DFT results

With r2SCAN+rVV10, we obtain for Ba₄Bi₂O [I4mm] a hole mass (in the ab plane) of 0.22 m_e and a hole mass (along c) of 3.0 m_e.
Calculations on SnGeSe4 [P-42c] (at 600 K) with r2SCAN+rVV10 yield a frequency below which heat is carried in 100 nm grains (50%) of 32 cm-1 and a frequency below which heat is carried in 100 nm grains (90%) of 86 cm-1.